Simulation summary

compound  symmetry  case  method  remark  result
WMoSe2S2  #187  -  r2SCAN+rVV10  -  electrons per atom (filled shells, S 3p) 4.3; band centre from the valence band top (filled shells, S 3p) -4.13 eV
YPt2B  #180  slab: large  r²SCAN  −2.45 eV and −2.29 eV on other faces  adsorption energy of O by r2SCAN -2.82 eV
Y2TaMnSi2  #115  -  r²SCAN  -  field gradient Vzz (Y) -1.78 ×10²¹ V/m²; field gradient's asymmetry (Y) 0.87; field gradient Vzz (Ta) -6.26 ×10²¹ V/m²; field gradient's asymmetry (Ta) 0.00; quadrupole coupling size (Ta) 480 MHz; highest NQR line (Ta) 103 MHz
WRh3  #194  -  r²SCAN  -  unscreened plasma energy of free electrons 4.53 eV; least unscreened plasma energy over polarisations 4.35 eV; lowest plasmon 10.47 eV; sunlight absorbed by an opaque piece 36 %; daylight through a 10 nm film 7 %; width of hyperbolic range 0.00 eV
La5InS8  I-4  -  r²SCAN  -  elastic constant (C16) 8.2 GPa
SrCaPtGa  #38  -  r²SCAN  -  plasma frequency 4.08 eV; rms Fermi velocity 5.49 ×10⁵ m/s; resistivity times mean free path 17.7 ×10⁻¹⁶ Ω m²; lowest plasma frequency 2.44 eV; highest plasma frequency 5.36 eV; resistivity times mean free path along best axis 10.9 ×10⁻¹⁶ Ω m²
NaLiZnO2  #156  -1.2% uniaxial strain along [0001]  TASK  -  hole mass (harmonic mean over directions) 1.435 m_e
Rb4NaF6  #167  -  r²SCAN  -  Curie temperature 40 K; mean field temperature 89 K; Curie Weiss temperature 89 K; magnon bandwidth 529 meV
As2SSe2  #166  -1.5% biaxial strain in the (0001) plane  vdW-DF-cx  -  lowest optical phonon at the zone centre (negative if imaginary) 68.66 cm⁻¹
In4NAs3  #38  -2.25% biaxial strain in the (001) plane  MACE-MPA-0 (machine-learned potential)  -  lowest optical phonon at the zone centre (negative if imaginary) 42.67 cm⁻¹
Sr6FeCoC8  P-1  on the lattice of Ba6FeCoC8  r²SCAN  -  density of states within about 0.4 eV of the Fermi level 0.360 states/eV per atom; spin polarisation near the Fermi level -18.60 %; largest spin moment on one atom 1.813 μB
Hf2GeSb  #160  neutral nitrogen interstitial, 28-atom cell  HISS  -  density of states within about 0.4 eV of the Fermi level 0.342 states/eV per atom
ScVO4 (scandium orthovanadate)  #13  electrons  r2SCAN + spin-orbit coupling  -  Seebeck coefficient at 300 K (doping 1e+18 per cm³) -734 μV/K; Seebeck coefficient at 300 K (doping 1e+19 per cm³) -536 μV/K; Seebeck coefficient at 300 K (doping 1e+20 per cm³) -340 μV/K; Seebeck coefficient at 300 K (doping 1e+21 per cm³) -157 μV/K
C4H8N2O4  #12  +2.4% shear strain between [100] and [010]  HSE06+D3  doubtful  hole mass (harmonic mean over directions) 5.925 m_e
BaY(BO3)2  #148  -  r²SCAN  -  unscreened plasma energy of free electrons 1.02 eV; least unscreened plasma energy over polarisations 0.62 eV; lowest plasmon 0.56 eV; width of clear window above plasmon 0.18 eV; sunlight absorbed by an opaque piece 90 %; daylight through a 10 nm film 98 %
La4Ti3O12  R-3  -1% biaxial strain in the (11-20) plane  PET-MAD-S 1.6+D3(BJ) (machine-learned potential)  -  energy relative to the unstrained cell 2.147 meV/atom; mean in-plane stress, positive in tension -2.958 GPa
La8MgHf4O20  Pm  -  r²SCAN  -  electrons per atom (filled shells, O 2p) 4.8; band centre from the valence band top (filled shells, O 2p) -4.84 eV
ScCo4In  #186  -  r²SCAN  -  magnetisation 0.92 T; spin polarisation at Fermi level -51 %
Al2Si2O5(OH)4  Cc  -  r2SCAN+rVV10 shifted to the HSE06 gap  -  onset of direct absorption at 1 per μm 7.32 eV; calculated onset above band gap 0.18 eV; onset of direct absorption at 10 per μm 9.16 eV; direct absorption at 589 nm 0.00 per μm; efficiency of an ideal solar cell 0.5 μm thick by direct absorption 0.0 %
CuAs2O6  #12  at 600 K  r²SCAN  -  frequency below which heat is carried (50%) 90 cm-1; frequency below which heat is carried (90%) 346 cm-1
ZrTiCo2  Fm-3m  double counting: fixed, bands: pbesol, kelvin: 600  PBEsol+DMFT at 600 K with a fixed double counting, paramagnetic  -  paramagnet's gap by DMFT 0.0 eV; mass enhancement by DMFT 1.76; electronic heat capacity coefficient γ by DMFT, per formula unit 21.5 mJ/(mol K²); lasting local moment by DMFT 0.53 μB; largest instantaneous local moment along one axis by DMFT 1.62 μB
Sn3WO6  #15  -  r2SCAN+rVV10  -  electron mass (at 17° from c) 1.2 m_e; electron mass (along b) 1.6 m_e; electron mass (at 17° from the normal to the bc plane) 2.0 m_e
Ge3Te2Se  #59  electrons  r2SCAN + spin-orbit coupling  The undoped crystal's own electrons and holes change the coefficient by 10 μV/K or more up to 10¹⁸ per cm³ at 300 K, up to 10¹⁹ at 600 K and up to 10²⁰ at 900 K, and the second set's often at heavier doping and lower temperature too. Those values, of which some even have their sign reversed, hang on the gap, and on giving electrons and holes the same relaxation time. r2SCAN usually makes a gap too narrow. HSE06 gives these bands a gap of 0.44 eV  Seebeck coefficient at 300 K (doping 1e+20 per cm³) -158 μV/K; Seebeck coefficient at 300 K (doping 1e+21 per cm³) -71 μV/K
Mn2FePt9  #123  -  r²SCAN  -  net moment 1.18 μB/atom